DFT results

Compound  Space group  Case  Theory  Remark  Result  experiment
DyAlCO  P63mc, No. 186  -  r2SCAN meta-GGA  -  highest principal lattice thermal conductivity (LTC) at 300 K from an r2SCAN phonon BTE calculation 18.26 W/(m K)  -
Rb4RhO4  I4/m  -  r2SCAN meta-GGA  -  E_above_hull 0.0 meV/atom; cohesion energy 3.47 eV per atom; density 4.49 g/cm³  -
TiTa2Sn  P4/mmm, No. 123  -  r2SCAN meta-GGA  -  Ti 3d orbital occupancy per atom 2.9; DOS-weighted average of E − E_F over occupied Ti 3d states -1.58 eV; Ta 5d orbital occupancy per atom 4.1; DOS-weighted average of E − E_F over occupied Ta 5d states -2.00 eV; Sn 5s orbital occupancy per atom 1.2; DOS-weighted average of E − E_F over occupied Sn 5s states -8.71 eV  -
Sn4Ge2Se3Te3  P2/m  +1% biaxial strain in the (001) plane  DFT-LDA  -  mean atomic volume 26.6 A^3/atom  -
BaCuAsSe3  P21/m  -  r2SCAN+rVV10  -  energy separation ΔE to the next valence band 0.33 eV  -
AlPO4 (aluminum phosphate)  P2/c, No. 13  -  RPA@r2SCAN  -  ΔH_f -2.59 eV per atom  AlPO4 (phase not stated): formation enthalpy = -1733.8 kJ/mol (single crystal, 298 K)
NiTe2  Pa-3  (110) surface, ending in NiTe over Te and, on the other side, ending in Te over NiTe  r2SCAN meta-GGA  -  γ_avg 0.40 J m-2; average tensile surface stress (τ_11 + τ_22)/2 0.9 N/m  -
TaW2N3  P3m1, No. 156  neutral nitrogen monovacancy (V_N) (site 4 of 6), 48-atom cell  DFT (PBEsol)  -  mean density of states in a window of roughly ±0.4 eV centred on E_F 0.551 states/eV per atom  -
BaCu2Zn2  C2/c, No. 15  -  r2SCAN meta-GGA  -  unscreened Drude ħω_p 3.66 eV; smallest principal value of unscreened ħω_p 3.49 eV; energy of the lowest-lying plasmon 10.15 eV; localised surface plasmon Q factor (−ε_1/ε_2) for 633 nm light 0.64; solar absorptivity of the opaque material 35 %; VLT (10 nm film) 38 %  -
La2Co2Sn2C  C2/m  -  r2SCAN meta-GGA  -  plasma frequency ω_p 3.20 eV; root mean square (RMS) electron velocity on the Fermi surface 3.77 ×10⁵ m/s; ρλ 19.2 ×10⁻¹⁶ Ω m²; ω_p,min 2.57 eV; maximum plasma frequency 3.51 eV; product of bulk resistivity and mean free path (ρ_0λ) along the optimal axis 16.5 ×10⁻¹⁶ Ω m²  -
2H-aluminum nitride  -  antimony atom occupying an aluminum lattice site (Sb_Al)  r2SCAN with HSE06 band edges  -  (−1/−2) defect level above the top of the valence band 5.00 eV; (−1/−2) defect level below the bottom of the conduction band 0.60 eV  -
Sr2Zn2TiN4  Aea2, No. 41  -  r2SCAN meta-GGA  -  ΔH_f -0.88 eV per atom  -
melt-quenched amorphous HfO (atomic ratio Hf:O = 33.3:66.7)  -  indium atom occupying a hafnium site (In_Hf), mean over sites  HSE06 hybrid DFT  this method failed its lab check; a learned potential made the glass  (−1/−3) defect level above the top of the valence band 4.40 eV; (−1/−3) defect level below the bottom of the conduction band 1.22 eV  -
PaPt  Pm-3m, No. 221  -  r2SCAN meta-GGA  -  density 16.50 g/cm³; formation energy ΔE_cp relative to the most competing phases 238 meV/atom; cohesion energy 6.76 eV per atom; N(E_F) 1.60 per eV per atom  -
KCaTa2O6  Fm-3m, No. 225  on the lattice of KBaTa2O6  DFT (PBEsol)  -  mean density of states in a window of roughly ±0.2 eV centred on E_F 0.168 states/eV per atom; Voigt–Reuss–Hill shear modulus 96.62 GPa; Young's modulus (Voigt–Reuss–Hill average) 244.9 GPa; elastic stiffness c11 378.5 GPa; elastic stiffness c12 74.18 GPa; elastic stiffness c44 70.69 GPa  -
BaAgRu2O8  C2/m, No. 12  -  r2SCAN meta-GGA  -  O 2p orbital occupancy per atom 4.7; DOS-weighted average of E − E_F over occupied O 2p states -4.40 eV  -
TaMnIrAl  F-43m, No. 216  +1.5% uniaxial strain along [111]  DFT-LDA  -  lowest zone-centre optic mode frequency (negative when imaginary) 167.8 cm-1  -
Ti3AlC4  Pm-3m, No. 221  -  r2SCAN meta-GGA  -  Ti 3d orbital occupancy per atom 2.7; Al 3p orbital occupancy per atom 1.6; C 2p orbital occupancy per atom 3.4; DOS-weighted average of E − E_F over occupied C 2p states -2.44 eV  -
CaIn2SnO6  R-3, No. 148  -  SevenNet-0 (machine-learned potential)  without LO-TO splitting  highest optical phonon frequency at Γ 544 cm-1  -
Fe7Ti3O15  Cc, No. 9  -  r2SCAN+U  -  ΔH_f -2.21 eV per atom  -
BaW2TeO9  P21, No. 4  -  HSE06 hybrid DFT  -  calculated energy gap 4.63 eV  -
Mg3Au2Cu  Cmmm, No. 65  on the lattice of Mg3Ir2Cu  DFT (PBEsol)  -  mean density of states in a window of roughly ±0.2 eV centred on E_F 0.261 states/eV per atom  -
Sr8Ga2O  C2/m, No. 12  -  r2SCAN+rVV10  -  volume scaling exponent of the magnetic moment -0.39; incompressibility K 19.2 GPa  -
NaMnUSe4  Imma  -  r2SCAN+rVV10  -  magnetization 0.39 T; spin polarization at the Fermi level 100 %  -
PdAs2 (100) [Pa-3]/CdZnTe2 (100) [P-4m2] [zincblende (110)] Schottky contact  -  -  r2SCAN+rVV10 with HSE06 band edges  this method failed a lab check: a barrier's change between two metals on one substrate  E_c − E_F at the interface 0.787 eV; E_F − E_v at the interface 0.742 eV  -
sinoite (disilicon dinitride oxide)  -  silicon monovacancy (V_Si)  HSE06 hybrid DFT  a lower state of v_Si(+1) may be missing; v_Si can rearrange into a lower defect  total magnetic moment in charge state +1 1 μ_B  -
Ag14AuSn  Amm2, No. 38  -  r2SCAN meta-GGA  -  bandgap calculated with spin–orbit coupling (SOC) 0.00 eV  -
Sc2NS  P63/mmc, No. 194  (10-11) slab  r2SCAN meta-GGA  -  surface energy γ 1.43 J m-2  -
Ba4PtSe3  I4/mmm, No. 139  -  r2SCAN+rVV10  -  ΔH_f -1.96 eV per atom  -
VRh3In2  P4/mmm, No. 123  -  r2SCAN meta-GGA  -  modulus of elasticity in shear 67.9 GPa; Young's modulus E 182 GPa; Poisson's ratio ν 0.34; density 10.5 g/cm³; incompressibility K 185 GPa; universal anisotropy index A^U 1.0  -
YAgBi2S5  Cmc21, No. 36  -  r2SCAN and r2SCAN+rVV10  -  high-frequency dielectric constant 8.65; phonon contribution to the static permittivity 25.6; index of refraction 2.94; double refraction 0.277; below-gap reflectance 0.243; optical polarizability 37.7 Å³ per formula unit  -
C6H4Br2O2Te  Pc, No. 7  -  HSE06+D3  -  calculated energy gap 3.20 eV  -